First-principles data

| compound | symmetry | method | remark | heat of formation [eV per atom] | expt. |
|---|---|---|---|---|---|
| CdAu5 | F-43m | SCAN | doubtful: it includes the strain energy of another functional's geometry | -0.01 | - |
| Mo₃Ag | Pm3̄m | DFT-LDA | - | 0.36 | - |
| RbNbCl₃ | P6̄m2 | r²SCAN+rVV10 | - | -1.73 | - |
| dreyerite (bismuth vanadate) | - | DFT (r2SCAN) | - | -2.12 | - |
| K2Ni2F9 | P-3m1 | r²SCAN+U | - | -2.13 | - |
| Sr₂Mg₃Cd | R3̄m | DFT (r2SCAN) | - | -0.18 | - |
| CaCd₂As₂ | P3̄m1 | DFT (PBE) | - | -0.60 | - |
| RbMoO₃(OH) | P1 | DFT (r2SCAN) | - | -1.93 | - |
| NaCo2CrS4 | R-3m | DFT (r2SCAN) | - | -0.85 | - |
| Ta4N5 | I4/m | DFT (r2SCAN) | - | -1.27 | - |
| Th3P4-type La₃Te₄ | - | r²SCAN+rVV10 | - | -1.87 | - |
| Na₄I₃Br | Pm3̄m | DFT-LDA | - | -1.58 | - |
| Nb₅Sb₄ | I4/m | vdW-DF3-opt2 | - | -0.29 | - |
| ScRhP | P-62m | DFT (PBE) | - | -1.30 | - |
| TiCl3 | P63/m | DFT (PBE) | - | -1.59 | TiCl3 (trigonal): formation enthalpy = -721.7 kJ/mol, or -1.87 eV/atom (298 K) |
| La₂B₄O₈BrCl | P1 | DFT (PBEsol) | - | -2.77 | - |
| ZnCdIn₄Se₈ | C2 | DFT (PBEsol) | - | -0.54 | - |
| Sr2OsH6 | Fm-3m | r²SCAN+rVV10 | - | -0.69 | - |
| TlHg₂InTe₄ | I4̄2m | r²SCAN+rVV10 | - | -0.20 | - |
| half-Heusler LiInSn | F4̄3m | DFT (r2SCAN) | - | -0.30 | - |
| Sr2Rh2Sn | Fdd2 | DFT (r2SCAN) | - | -0.54 | - |
| Pt₂CuAl₄ | R3̄m | DFT (r2SCAN) | - | -0.84 | - |
| NbRhPb | F4̄3m | DFT (r2SCAN) | - | -0.26 | - |
| ZrNb₃ | Cmcm | DFT (r2SCAN) | - | 0.08 | - |